Calculations on ZnMgEu (P-62m) with DFT (r2SCAN) yield a n(Eu 5d) per atom summed over filled states of 2.2, an occupied Eu 5d band center relative to the Fermi level of -1.69 eV, a n(Eu 4f) per atom summed over filled states of 6.8, an occupied Eu 4f band center relative to the Fermi level of -0.39 eV, a n(Zn 3d) per atom summed over filled states of 10 and an occupied Zn 3d band center relative to the Fermi level of -7.26 eV.

Calculations on UMnCsS3 (Cmcm) with r2SCAN+rVV10 yield a n(Cs 5p) per atom summed over filled states of 6.0, an occupied Cs 5p band center relative to the Fermi level of -9.56 eV, a n(Mn 3d) per atom summed over filled states of 5.4, an occupied Mn 3d band center relative to the Fermi level of -3.44 eV, a n(U 6d) per atom summed over filled states of 2.4 and a n(U 5f) per atom summed over filled states of 3.0.

With r2SCAN+U, we obtain for lithium cuprate (Li2CuO2) (C2/m) a n(Cu 3d) per atom summed over filled states of 9.2, a centre of gravity of the occupied Cu 3d states with respect to the top of the valence band of -4.03 eV, a n(O 2p) per atom summed over filled states of 5.3 and a centre of gravity of the occupied O 2p states with respect to the top of the valence band of -2.92 eV.

Calculations on Rh6PdPt (P4/mmm) with DFT (r2SCAN) yield a n(Rh 4d) per atom summed over filled states of 8.2, an occupied Rh 4d band center relative to the Fermi level of -2.91 eV, a n(Pd 4d) per atom summed over filled states of 9.1, an occupied Pd 4d band center relative to the Fermi level of -3.61 eV, a n(Pt 5d) per atom summed over filled states of 8.8 and an occupied Pt 5d band center relative to the Fermi level of -4.25 eV.